Calculated properties

Within DFT (r2SCAN), Cu4 In1 Mg1 (110) (F-43m) is found to have a work function of 4.2 eV. Within DFT (r2SCAN), Pt2 Sb1 Y5 (110) (I4/mcm) (outermost layer 2 Y, subsurface Pt) is found to have a work function of 3.0 eV. The (110) surface of Ag3TiSe4 (P-43m) (ending in 2 Ag over Se) was studied in r2SCAN+rVV10, where its work function equals 4.1 eV. type-I clathrate Ba4Si23 (211) (outermost layer half a plane of Si, subsurface BaSi3) was studied in DFT (r2SCAN), where its work function equals 3.8 eV. Within DFT (r2SCAN), the (001) surface of Cr5B2P (I4/mcm) (ending in P over 2 Cr) is found to have a work function of 4.9 eV. The (0001) surface of Hf5Ta2C6O2 (R-3m) was studied in DFT (r2SCAN), where its work function equals 5.1 eV. The (221) surface of Mn3Si (Pm-3n) was studied in DFT (r2SCAN), where its work function equals 4.2 eV. Within DFT (r2SCAN), Ga1 Sc2 Sn3 (116) (I41/amd) is found to have a work function of 4.0 eV. Within DFT (r2SCAN), the (100) surface of Sc5ZrIn6 (Immm) (ending in Sc5ZrIn6 over Sc5ZrIn6) is found to have a work function of 3.8 eV. Within r2SCAN+D4, Ag3 Al3 Cu2 (11-20) (P3m1) (7.1-Å-thick slab) is found to have a work function of 4.3 eV. Within DFT (r2SCAN), Cr1 Si1 V6 (201) (Pm-3) is found to have a work function of 4.4 eV. Pb3 S1 Zr5 (0001) (P63/mcm) (outermost layer half a plane of Zr2S, subsurface Zr3Pb3) was studied in DFT (r2SCAN), where its work function equals 3.5 eV. Ba2 O1 Sn1 Sr1 (011) (Imma) (outermost layer half a plane of O, subsurface 2 Ba) was studied in r2SCAN+rVV10, where its work function equals 2.5 eV. Within DFT (r2SCAN), In1 Mg1 Ni1 (011) (Fddd) (NM calculation) is found to have a work function of 3.8 eV. Al8 Cr4 Dy1 (100) (I4/mmm) (outermost layer DyAl4, subsurface Al) was studied in DFT (r2SCAN), where its work function equals 4.3 eV. When NbB2 (P6/mmm) is measured, the work function is 4.03 eV (extrapolated to 0 K from linear high-temperature dependence). Within DFT (r2SCAN), hexagonal niobium diboride (0001) (outermost layer Nb, subsurface 2 B) is found to have a work function of 4.5 eV. Within DFT (PBEsol), Co1 Ge1 Zr1 (010) (Pnma) (9.7-Å-thick slab) is found to have a work function of 4.3 eV. Within DFT (r2SCAN), Ag3 Li1 O4 (021) (Cmmm) is found to have a work function of 5.9 eV. Cd5 Na7 (31-2) (C2/m) was studied in r2SCAN+rVV10, where its work function equals 3.1 eV. The (10-11) surface of Nb2CS MAX phase (P63/mmc) (ending in Nb over C) was studied in DFT (r2SCAN), where its work function equals 3.5 eV. Cu4 Si6 Zr3 (101) (I4/mmm) (outermost layer Si, subsurface Cu and Zr) was studied in DFT (r2SCAN), where its work function equals 4.8 eV. Within r2SCAN+rVV10, the (101) surface of Hg4CdTeSe4 (I-4m2) (ending in Hg over Se and Cd) is found to have a work function of 4.5 eV. In2 Rh2 Sn1 (100) (P4/mbm) (10.6-Å-thick slab) was studied in hybrid DFT (HSE06), where its work function equals 4.4 eV. Within r2SCAN+rVV10, Sc5 Te4 (310) (I4/m) (outermost layer Te, subsurface Sc, Te and Sc) is found to have a work function of 3.2 eV.